Calculated properties

Crystal & Symmetry & System & Theory & Remark & Result \\
\hline
Rb$_2$ZrF$_6$ & P-3m1, trigonal & - & r²SCAN & - & first moment of the normalized rubidium partial phonon density of states 77 cm⁻¹; first moment of the normalized zirconium partial phonon density of states 235 cm⁻¹; first moment of the normalized fluorine partial phonon density of states 252 cm⁻¹ \\
monoclinic ZrO$_2$ & P2$_1$/c, monoclinic & Cl–Ge defect pair (ClO–GeZr) & HSE & - & metastable E$_c$ − ε(4+/3+) 5.13 eV; metastable ε(3+/2+) − E$_v$ 0.40 eV; metastable E$_c$ − ε(3+/2+) 4.81 eV; metastable ε(2+/+) − E$_v$ 0.38 eV; metastable E$_c$ − ε(2+/+) 4.83 eV \\
SnPtO4 & P2/m & neutral O vacancy (next to 2 Pt and 1 Sn), 24-atom cell, from the pure elements & SOGGA & doubtful: it includes the strain energy of another functional's geometry & defect formation energy 2.98 eV \\
ScNiIn$_2$ & Cmcm, orthorhombic & - & r²SCAN & - & mean Bader atomic volume of scandium 12.7 Å^3; mean Bader atomic volume of nickel 17.6 Å^3; mean Bader atomic volume of indium 22.8 Å^3 \\
PtAg$_7$(2 1 1) surface & Fm-3m, cubic & - & r²SCAN & - & surface energy per unit area 1.16 J m⁻² \\
KAg$_3$Mg$_4$F$_{12}$ & Im-3, cubic & - & r²SCAN & - & mean Bader atomic volume of potassium 16.1 Å^3; mean Bader atomic volume of silver 17.9 Å^3; mean Bader atomic volume of magnesium 4.4 Å^3; mean Bader atomic volume of fluorine 12.8 Å^3 \\
Sc$_4$C$_2$Bi & R-3m, rhombohedral & - & r²SCAN & - & Sc 3d PDOS at E$_F$ (states/eV/Sc atom) 0.41; C 2p PDOS at E$_F$ (states/eV/C atom) 0.020; Bi 6s PDOS at E$_F$ (states/eV/Bi atom) 0.013; Bi 6p PDOS at E$_F$ (states/eV/Bi atom) 0.26 \\
Mg$_3$MnTe$_4$ & P-4m2, tetragonal & - & r²SCAN+rVV10 & - & electron DOS mass m$_{de}$ 2.2 m_e; N$_C$ (300 K) 8e+19 cm⁻³; gap to the next-higher conduction band in the same spin channel 0.10 eV; m$_h$* 2.0 m_e; density-of-states mass m$_d$* for holes 4.0 m_e; effective density of states in the valence band at room temperature 2e+20 cm⁻³ \\
MoFe$_4$Ni & F-43m, cubic & - & r²SCAN & - & reflectance dip wavelength 510 nm; dip reflectivity R$_{dip}$ 56 % \\
La$_2$Rh$_4$GaSi$_3$ & P-4m2, tetragonal & - & r²SCAN & - & EFG V$_{zz}$ (La) 5.43 ×10²¹ V/m²; electric field gradient asymmetry η at the lanthanum nucleus 0.45; magnitude of e²qQ/h at the La site 27.0 MHz; highest La NQR frequency 5.67 MHz; EFG V$_{zz}$ (Ga) -2.35 ×10²¹ V/m²; electric field gradient asymmetry η at the gallium nucleus 0.00 \\
AgBi2InS5 & Cmc21 & - & r²SCAN with spin–orbit coupling & The undoped crystal's own electrons and holes change the coefficient by 10 μV/K or more up to 10¹⁸ per cm³ at 900 K, and the second set's often at heavier doping and lower temperature too. Those values hang on the gap, and on giving electrons and holes the same relaxation time. r2SCAN usually makes a gap too narrow. HSE06 gives these bands a gap of 1.51 eV & 600 K conductivity-to-relaxation-time ratio (undoped) 0.00045 ×10¹⁸ per Ω m s; 900 K conductivity-to-relaxation-time ratio (undoped) 0.018 ×10¹⁸ per Ω m s \\
Cs3PdH5 & P4/mbm & - & r²SCAN & - & wavenumber of the highest-lying longitudinal polar phonon 1559 cm⁻¹ \\
TaWMo & I4mm & (110) surface, 13.5 Å film & HISS+SOC & doubtful: it includes the strain energy of another functional's geometry & surface energy per unit area 3.55 J m⁻² \\
IrAsCl2 & P3m1, No. 156 & - & r²SCAN+rVV10 & - & energy separation ΔE to the next valence band 0.04 eV \\
Pd$_3$Ni$_3$Ag$_2$AuSn$_6$ & R3, rhombohedral & +2% (10-10) biaxial strain & r²SCAN & - & DOS within ~0.4 eV of E$_F$ 0.339 states/eV per atom; E$_{strain}$ 7.375 meV/atom; mean in-plane normal stress in the tension-positive convention 3.157 GPa \\
La$_5$Ru$_3$Ga$_2$ & I2$_1$3, cubic & neutral Ru on the La site (RuLa) (4-fold site), 40-atom cell, μ$_i$ = μ$_i$(pure element) & HSE & doubtful: it includes the strain energy of another functional's geometry & defect formation energy 2.39 eV \\
RuPSe & P2$_1$/c, monoclinic & F-for-Se substitution (FSe) & r²SCAN with HSE06 band edges & - & spectral width of the emission at room temperature (e⁻ capture, initial q = +1) 0.27 eV \\
Zr$_5$Ga$_2$Sb$_2$ & Cmce, orthorhombic & - & r²SCAN & - & mean atomic volume 21.7 Å3/atom \\
Ba2FeF6 & Cmce & - & r²SCAN+U & - & mean atomic volume 18.0 Å3/atom \\
RuAlCl$_6$ & R-3m, rhombohedral & -2% [0001] uniaxial strain & HSE & not the ground state & magnetic moment 0.00 Bohr magnetons per atom \\
Li(NH$_3$)At & P2$_1$, monoclinic & - & r²SCAN+rVV10 & - & distance to the convex hull 0.0 meV/atom; density 3.83 g cm⁻³; heat of formation with spin-orbit effects included -0.647 eV per atom \\
LaYPSe & R3m, rhombohedral & - & r²SCAN+rVV10 & - & plasma energy ħω_p 4.28 eV; v$_F$,rms 7.03 ×10⁵ m/s; ρλ 19.5 ×10⁻¹⁶ Ω m²; minimum plasma frequency 3.90 eV; Drude plasma energy (maximum over directions) 4.45 eV; product of resistivity and electron mean free path along the most favourable axis 18.2 ×10⁻¹⁶ Ω m² \\
LiZnPO4 & I-4 & -0.5% uniaxial strain along [100] & r²SCAN & without LO-TO splitting & highest-frequency Γ mode without LO–TO splitting 1026 cm⁻¹ \\
Sr$_2$H$_3$I & P-3m1, trigonal & mobile holes (h⁺) & r²SCAN with spin–orbit coupling & - & Seebeck coefficient α for a doping density of 1e+18/cm³ at 600 K 536 μV/K; Seebeck coefficient α for a doping density of 1e+19/cm³ at 600 K 340 μV/K; Seebeck coefficient α for a doping density of 1e+20/cm³ at 600 K 153 μV/K \\
wurtzite InAs & - & mobile holes (h⁺) & r²SCAN with spin–orbit coupling & The undoped crystal's own electrons and holes change the coefficient by 10 μV/K or more up to 10¹⁸ per cm³ at 300 K, up to 10¹⁹ at 600 K and up to 10¹⁹ at 900 K, and the second set's often at heavier doping and lower temperature too. Those values, of which some even have their sign reversed, hang on the gap, and on giving electrons and holes the same relaxation time. r2SCAN usually makes a gap too narrow. HSE06 gives these bands a gap of 0.36 eV & Seebeck coefficient α for a doping density of 1e+18/cm³ at room temperature 287 μV/K; Seebeck coefficient α for a doping density of 1e+19/cm³ at room temperature 225 μV/K; Seebeck coefficient α for a doping density of 1e+20/cm³ at room temperature 100 μV/K; Seebeck coefficient α for a doping density of 1e+21/cm³ at room temperature 38 μV/K \\
Ag$_2$HgSiTe$_3$Se & P1, triclinic & carriers: holes, per-atom: 0.05 & r²SCAN & - & r2SCAN-calculated critical temperature for superconductivity at a hole doping level of 0.05 per atom 1.4 K; anisotropic T$_c$ at a doping of 0.05 holes per atom (r2SCAN) 1.5 K; r2SCAN λ$_{ep}$ at a hole doping of 0.05 h⁺/atom 0.712; Allen–Dynes log-average phonon frequency (0.05 holes/atom, r2SCAN) 4.0 meV \\
Ti$_6$CuTe$_2$ & P-62m, hexagonal & - & r²SCAN & - & rigidity modulus 63.6 GPa; Young's modulus (Y) 163 GPa; ν 0.28; density 6.35 g cm⁻³; hydrostatic bulk modulus 123 GPa; universal elastic anisotropy index 0.04 \\
Zr$_2$InC MAX phase & P6$_3$/mmc, hexagonal & - & r²SCAN & - & minimum over directions of the r2SCAN phonon-limited resistivity ρ at room temperature 11.04 μΩ·cm \\
InNbO$_4$ & Cmmm, orthorhombic & - & r²SCAN & - & second-order elastic constant C$_{11}$ 478 GPa; second-order elastic constant C$_{12}$ 35.7 GPa; second-order elastic constant C$_{13}$ 158 GPa; second-order elastic constant C$_{22}$ 279 GPa; second-order elastic constant C$_{23}$ 120 GPa; second-order elastic constant C$_{33}$ 451 GPa \\
Cu$_2$ZnSiTe$_4$ (001) [I-42m] with a vanadium (100) [Im-3m] overlayer & - & - & r²SCAN+rVV10 with HSE06 band edges & this method failed a lab check: a barrier's change between two metals on one substrate & Schottky barrier Φ$_n$ 0.31 eV; Schottky barrier Φ$_p$ 0.57 eV \\
Ba$_2$AgAl$_3$Ge$_4$ & P-4m2, tetragonal & - & r²SCAN & - & plasma energy ħω_p 4.21 eV; v$_F$,rms 8.47 ×10⁵ m/s; ρλ 28.6 ×10⁻¹⁶ Ω m²; minimum plasma frequency 1.28 eV; Drude plasma energy (maximum over directions) 5.08 eV; product of resistivity and electron mean free path along the most favourable axis 20.6 ×10⁻¹⁶ Ω m² \\
Ba3Gd4O9 & R32 & - & r²SCAN & - & computed VBM–CBM gap 3.54 eV \\